With LDA, we obtain for ZrOS in P3m1 a calculated electronic band gap of 1.55 eV.
With DD-RSH-CAM, we obtain for AlO(OH) in Pmn2_1 a calculated electronic band gap of 9.92 eV.